Formula; Symmetry; Functional; Energy at which direct absorption first reaches 1 per micrometre [eV]; Computed absorption onset relative to the band gap [eV]; Energy at which direct absorption first reaches 10 per micrometre [eV]; α at 589 nm (direct transitions only) [per μm]; Theoretical maximum power conversion efficiency of a 0.5 μm thick solar cell from direct absorption [%]
MgV2O5; Cmcm, orthorhombic; r2SCAN+U shifted to the HSE06 gap; 3.94; 0.11; 6.13; 0.00; 0.1